Computed values

- CaMn2PN in Cmcm: r2SCAN shifted to the HSE06 gap refractive index extrapolated to infinite wavelength 3.65, optical dielectric constant 13.3, n(589 nm) 4.61, Δn (long-wavelength limit) 0.524, birefringence (λ = 589 nm) 0.446, direct absorption onset at α = 1 μm⁻¹ 1.36 eV
- BaMgS₃Sr in Pnma: r2SCAN+rVV10 shifted to the HSE06 gap refractive index extrapolated to infinite wavelength 2.12, optical dielectric constant 4.49, n(589 nm) 2.20, Δn (long-wavelength limit) 0.015, birefringence (λ = 589 nm) 0.018, Abbe no. 20
- AgLa₂OP₂ in C2/m: r2SCAN shifted to the HSE06 gap refractive index extrapolated to infinite wavelength 3.36, optical dielectric constant 11.3, n(589 nm) 3.86, Δn (long-wavelength limit) 0.497, birefringence (λ = 589 nm) 0.226, direct absorption onset at α = 1 μm⁻¹ 0.98 eV
- C₂₈H₃₄N₈O₄Se₂ in P1̄: r2SCAN+rVV10 shifted to the HSE06 gap refractive index extrapolated to infinite wavelength 1.87, optical dielectric constant 3.51, n(589 nm) 1.95, Δn (long-wavelength limit) 0.521, birefringence (λ = 589 nm) 0.619, Abbe no. 12
- ZrWMoO8 in R3: r2SCAN shifted to the HSE06 gap refractive index extrapolated to infinite wavelength 2.05, optical dielectric constant 4.21, n(589 nm) 2.11, Δn (long-wavelength limit) 0.032, birefringence (λ = 589 nm) 0.034, Abbe no. 23
- MgAl2VO6 in P1: r2SCAN+U shifted to the HSE06 gap refractive index extrapolated to infinite wavelength 1.94, optical dielectric constant 3.76, n(589 nm) 1.99, Δn (long-wavelength limit) 0.110, birefringence (λ = 589 nm) 0.124, Abbe no. 24
- NASICON-type CdO₂₄P₆Zr₄: r2SCAN shifted to the HSE06 gap refractive index extrapolated to infinite wavelength 1.67, optical dielectric constant 2.80, n(589 nm) 1.69, Δn (long-wavelength limit) 0.013, birefringence (λ = 589 nm) 0.014, Abbe no. 48
- C₂H₅ClN₄ in P2₁/c: r2SCAN+rVV10 shifted to the HSE06 gap refractive index extrapolated to infinite wavelength 1.65, optical dielectric constant 2.72, n(589 nm) 1.67, Δn (long-wavelength limit) 0.185, birefringence (λ = 589 nm) 0.196, Abbe no. 42
- Ga₄O₉Sb₂ in Pbam: r2SCAN shifted to the HSE06 gap refractive index extrapolated to infinite wavelength 1.98, optical dielectric constant 3.92, n(589 nm) 2.03, Δn (long-wavelength limit) 0.031, birefringence (λ = 589 nm) 0.038, Abbe no. 29
- Cs₃SeTe in P6̄: r2SCAN+rVV10 shifted to the HSE06 gap refractive index extrapolated to infinite wavelength 1.99, optical dielectric constant 3.98, n(589 nm) 2.11, Δn (long-wavelength limit) 0.094, birefringence (λ = 589 nm) 0.109, direct absorption onset at α = 1 μm⁻¹ 3.44 eV
- HfO₁₂S₃Zn in R3c: r2SCAN shifted to the HSE06 gap refractive index extrapolated to infinite wavelength 1.60, optical dielectric constant 2.55, n(589 nm) 1.61, Δn (long-wavelength limit) 0.004, birefringence (λ = 589 nm) 0.004, Abbe no. 60
- C₃₀H₂₄Cl₂N₈O₂ in P1̄: r2SCAN+rVV10 shifted to the HSE06 gap refractive index extrapolated to infinite wavelength 1.81, optical dielectric constant 3.27, n(589 nm) 1.87, Δn (long-wavelength limit) 0.396, birefringence (λ = 589 nm) 0.477, Abbe no. 16
- ZnMnCl4 in P2/m: r2SCAN+U+rVV10 shifted to the HSE06 gap refractive index extrapolated to infinite wavelength 1.85, optical dielectric constant 3.41, n(589 nm) 1.88, Δn (long-wavelength limit) 0.050, birefringence (λ = 589 nm) 0.054, Abbe no. 42
- Br₆KNiPd in C2: r2SCAN+U+rVV10 shifted to the HSE06 gap refractive index extrapolated to infinite wavelength 2.21, optical dielectric constant 4.88, n(589 nm) 2.51, Δn (long-wavelength limit) 0.249, birefringence (λ = 589 nm) 0.476, direct absorption onset at α = 1 μm⁻¹ 1.43 eV
- Br₆CsK₂Tl in R3: r2SCAN+rVV10 shifted to the HSE06 gap refractive index extrapolated to infinite wavelength 1.78, optical dielectric constant 3.17, n(589 nm) 1.86, Δn (long-wavelength limit) 0.004, birefringence (λ = 589 nm) 0.011, Abbe no. 9.8
- MoO₈P₂ in P2₁/c: r2SCAN shifted to the HSE06 gap refractive index extrapolated to infinite wavelength 1.84, optical dielectric constant 3.37, n(589 nm) 1.92, Δn (long-wavelength limit) 0.117, birefringence (λ = 589 nm) 0.169, Abbe no. 12